DFT results

formula; space group; system; method; remark; surface energy [J/m2]; measured
(001)-oriented monoclinic CaPd3P2 surface; C2/m, monoclinic; -; r2SCAN meta-GGA; -; 1.1; -
(100)-oriented tetragonal FeCo2Pt surface; I-4m2, tetragonal; 5.4 Å film; DFT (PBEsol); -; 2.7; -
(110)-oriented cubic TaO surface; Pm-3m, cubic; 6.9 Å film; AM05; doubtful: it includes the strain energy of another functional's geometry; 3.0; -
(100)-oriented monoclinic LiBiO2(OH)2 surface; C2/m, monoclinic; -; r2SCAN+D4; -; 0.4; -
(101)-oriented monoclinic Ca4Gd4Ti4Ta3NbO28 surface; P2/m, monoclinic; -; r2SCAN meta-GGA; may be polar; 1.4; -
(110)-oriented tetragonal Cu2MgSnTe4 surface; I-42m, tetragonal; -; r2SCAN meta-GGA; may be polar; 0.4; -
(010)-oriented orthorhombic Ba2PtAuAl4 surface; Amm2, orthorhombic; 8.5 Å film; PET-OMAD-S (machine-learned potential); -; 1.0; -
RhAsO4; I41md; (110) surface, ending in 2 O over RhAs; r2SCAN meta-GGA; -; 1.1; -
(0001)-oriented hexagonal Ti2HgN surface; P6_3/mmc, hexagonal; -; r2SCAN meta-GGA; -; 1.8; -
(010)-oriented orthorhombic Li5MgSbTe2 surface; Imm2, orthorhombic; -; r2SCAN+rVV10; -; 0.4; -
SnSe; P41212; (001) surface; r2SCAN+rVV10; -; 0.2; -
(001)-oriented monoclinic Pd7Te3 surface; C2/m, monoclinic; -; r2SCAN meta-GGA; perhaps lowered by a distortion; 0.4; -
(010)-oriented orthorhombic Sc3GeSe2 surface; Immm, orthorhombic; -; r2SCAN meta-GGA; -; 0.7; -
(10-11)-oriented hexagonal WC surface; P-6m2, hexagonal; -; r2SCAN meta-GGA; -; 4.1; WC (P-6m2): mean surface energy = 2.8 J/m²
(101)-oriented tetragonal GeTe2 surface; I4_1/acd, tetragonal; -; r2SCAN meta-GGA; perhaps lowered by a distortion; 0.2; -
(10-10)-oriented hexagonal RbMgI3 surface; P6_3/mmc, hexagonal; -; r2SCAN+rVV10; -; 0.1; -